[DFT-r2SCAN] zincblende BN, interstitial W (W_i) diffusion, charge state +2 (remark: this method missed its lab check): migration barrier (in all three dimensions) = 2.13 eV
[rVV10] Mo3W2Se10 in Cm, 2D form, 2L: cleavage energy = 0.48 J/m²
[r2SCAN+rVV10] Au4ICl3 in Cmm2: mean Bader charge (Au) = 0.25 e, mean Bader charge (I) = 0.03 e, mean Bader charge (Cl) = -0.35 e
[DFT-r2SCAN] Sc4PNS2 in P2/m: field gradient Vzz (P) = 0.33 ×10²¹ V/m², field gradient's asymmetry (P) = 0.06, field gradient Vzz (N) = -0.74 ×10²¹ V/m², field gradient's asymmetry (N) = 0.58, quadrupole coupling size (N) = 0.363 MHz, highest NQR line (N) = 0.325 MHz
[DFT-HSE06] Rb2TaSBr5 in I4mm, on the lattice of Cs2TaSBr5: calculated smallest direct gap = 2.977 eV
[DFT-r2SCAN] GaTi4Si in P4/mcc: field gradient Vzz (Ti) = 2.03 ×10²¹ V/m², field gradient's asymmetry (Ti) = 0.53, quadrupole coupling size (Ti) = 12.1 MHz, highest NQR line (Ti) = 2.52 MHz, field gradient Vzz (Ga) = 5.53 ×10²¹ V/m², field gradient's asymmetry (Ga) = 0.00
[DFT-HSE06] PbCs2ClI5 in I4mm (remark: doubtful): calculated band gap = 0.39 eV
[DFT-PBEsol] ZnNiSb in F-43m: density = 8.14 g/cm³, energy above competing phases = -2 meV/atom, states at Fermi level = 0.37 per eV per atom